First-principles data

Formula; Space group; Method; Result
BaPdGe2; R-3m; AM05; "density of states within about 0.2 eV of the Fermi energy 0.354 states/eV per atom; avg. Fermi velocity vF 5.644 10⁵ m/s"
Zr3NbTe8; R-3m; rVV10; "elastic stiffness constant C33 42.58 GPa; elastic stiffness constant C44 4.88 GPa; Poisson's ratio νH in the Hill approximation 0.309"